Calculated properties

At the r2SCAN+rVV10 level, LiBeSb(110) surface (space group F-43m, #216) shows a surface energy of 0.92 J/m².
According to MS-PBEl, Ta2PdAl3(10-10) surface (space group P6_3/mmc, #194) (t_film = 13.4 Å) (remark: doubtful: it includes the strain energy of another functional's geometry) has a surface energy of 2.19 J/m².
At the BLYP level, Ti2Co(100) surface (space group I4/mmm, #139) (t_film = 11.8 Å) (remark: doubtful: it includes the strain energy of another functional's geometry) shows a surface energy of 2.06 J/m².
At the r2SCAN+rVV10 level, the (120) surface of Th4Ge3Bi (space group Pmmm) shows a surface energy of 0.99 J/m².
According to r2SCAN, Ca2GaSbN4(110) surface (space group Pmn2_1, #31) has a surface energy of 0.81 J/m².
According to r2SCAN, the (100) surface of MoRu3 (space group Pmmn) (ending in MoRu3 over MoRu3) has a surface energy of 2.52 J/m².
According to r2SCAN, Cs3IO5(101) surface (space group P4/nmm, #129) has a surface energy of 0.25 J/m².
According to HSE06, TiRuIrAl(110) surface (space group F-43m, #216) (t_film = 8.5 Å) (remark: doubtful: it includes the strain energy of another functional's geometry) has a surface energy of 3.08 J/m².
According to r2SCAN, LaRuSi2(10-1) surface (space group P2_1/m, #11) (terminated by La over Ru) has a surface energy of 1.62 J/m².
According to r2SCAN, Cs2BaW2O8(20-1) surface (space group C2/c, #15) has a surface energy of 0.26 J/m².
At the r2SCAN+rVV10 level, the (101) surface of LaAsTe (space group Pnma) shows a surface energy of 0.84 J/m².
At the HSE06 level, SrSiO3(010) surface (space group Pna2_1, #33) (t_film = 11.3 Å) shows a surface energy of 0.60 J/m².
According to r2SCAN, Cu16Al16TeSe16S15(10-1) surface (space group C2, #5) has a surface energy of 0.58 J/m².
At the r2SCAN level, CaIn(110) surface (space group Pm-3m, #221) shows a surface energy of 0.69 J/m².
According to r2SCAN, the (12-1) face of BeAlSiO4(OH) (space group P2_1/c, #14) (terminated by Be (out of BeO3) over 2 O, BeH, 3 O (out of BeO3) and O) has a surface energy of 1.43 J/m².
According to r2SCAN+rVV10, FeNi2(110) surface (space group I4/mmm, #139) (t_film = 3.5 Å) (remark: doubtful: it includes the strain energy of another functional's geometry) has a surface energy of 2.75 J/m².
At the r2SCAN level, CsRbSn2P2(011) surface (space group Pmc2_1, #26) shows a surface energy of 0.20 J/m².
At the r2SCAN+U level, Fe2TiO5(100) surface (space group C2/c, #15) (terminated by O over Fe, O and TiO) shows a surface energy of 1.32 J/m².
At the r2SCAN+U+rVV10 level, CuO2(120) surface (space group Pnnm, #58) shows a surface energy of 0.76 J/m².
At the r2SCAN level, the (12-32) surface of Gd3InO6 (space group R-3) shows a surface energy of 1.34 J/m².
According to PBEsol, the (110) surface of Cr2TiNb16VO14 (space group P4/mmm) (no spin) has a surface energy of 1.92 J/m².
At the r2SCAN+U level, Cd2Mn3O8(110) surface (space group C2/m, #12) (terminated by O over O and Cd) shows a surface energy of 1.25 J/m².
According to r2SCAN, HgZn4Se4S(100) surface (space group Imm2, #44) has a surface energy of 0.38 J/m².
According to r2SCAN, Hf9Re4As(10-11) surface (space group P6_3/mmc, #194) has a surface energy of 2.33 J/m².